First-principles data

HSE06 hybrid DFT predicts that B2 RuZr in Pm-3m has a unit cell volume (Z = 1) of 34.29 Å³.
r2SCAN-L gives low-cristobalite gallium orthophosphate a unit cell volume of 329.8 Å³ and a number of formula units Z of 4.
GFN1-xTB (tight binding) predicts that zinc-blende SiGe in F-43m, #216 has a volume of the unit cell (8 atoms) of 185.2 Å³.
MACE-MPA-0 (machine-learned potential) gives Cu2SSe in R3m, #160 a cell volume V (hexagonal axes) of 233.8 Å³ and a number of atoms in the cell of 12.
GGA-PBEsol gives Ga2ZnCo6V3 in Immm, #71 a unit cell volume of 273.6 Å³ and a number of formula units Z of 2.
PBE+D3(BJ) gives TaAlTe4 in P2/m, #10 a unit-cell volume of 162.5 Å³ and a number of atoms in the cell of 6.
PBE+D3(BJ) gives BiSbS3 in R3m a volume of the conventional unit cell (hexagonal axes) of 368.0 Å³ and a number of atoms in the cell of 15.
PET-OMAD-S (machine-learned potential) predicts that Zr3HfN4 in P-6m2, #187 has a unit cell volume of 93.06 Å³ and a number of formula units Z of 1.
DFT-LDA predicts that Al3PNSb in P3m1, #156 has a cell volume V of 223.1 Å³ and a number of formula units Z of 2.
HSE06 hybrid DFT gives Th3PoO8 in R-3m, #166 a conventional cell volume (hexagonal axes) of 510.8 Å³ and a number of atoms in the cell of 36.
r2SCAN+rVV10 predicts that (H3O)4PtHfF12 in P-1 has a cell volume of 291.6 Å³ and a number of formula units Z of 1.
r2SCAN+rVV10 predicts that Pb2ZrO5 in P21/c has a unit cell volume (Z = 8) of 910.1 Å³ and a volume per atom of 14.22 Å³.
DFT-LDA predicts that zirconium titanate (ZrTiO4) in P-421m, #113 has a cell volume V (12 atoms) of 134.9 Å³.
DFT-LDA predicts that platinum(IV) sulfide (PtS2) in P-3m1, #164 has a unit cell volume of 49.55 Å³ and a number of formula units Z of 1.
AM05 predicts that PdCaO3 in P63mc, #186 has a unit-cell volume (10 atoms) of 136.5 Å³.
PET-OMat-S (machine-learned potential) gives CaBa4Te5 in I4/mmm, #139 a unit-cell volume of 849.1 Å³, a number of formula units Z of 2 and a volume per atom of 42.46 Å³.
Stillinger-Weber (force field) gives CdHgSeTe in P3m1, #156 a cell volume V (4 atoms) of 122.7 Å³.
r2SCAN+rVV10 gives Rb2Ge2S5 in C2/c a unit cell volume of 2046 Å³ and a number of atoms in the cell of 72.
SevenNet-l3i5 (machine-learned potential) predicts that Au2MnMg in Fm-3m, #225 has a volume of the unit cell of 274.1 Å³ and a number of atoms in the cell of 16.
HSE06 hybrid DFT predicts that CdSiPBi in I212121, #24 has a unit-cell volume of 425.9 Å³ and a number of atoms in the cell of 16.
r2SCAN meta-GGA predicts that Au8La3Ca3 in R3, #146 has a cell volume V (hexagonal axes, Z = 3) of 1033 Å³ and a volume per atom of 24.59 Å³.
GGA-PBEsol gives Hg2TeS in P4/mmm a unit-cell volume (4 atoms) of 96.11 Å³.
r2SCAN meta-GGA gives VTaCN in Cm, #8 a unit-cell volume (16 atoms) of 160.8 Å³.
r2SCAN+rVV10 predicts that C11H10N4O3S2 in P-1, #2 has a volume of the conventional unit cell of 615.6 Å³, a number of formula units Z of 2 and a volume per atom of 10.26 Å³.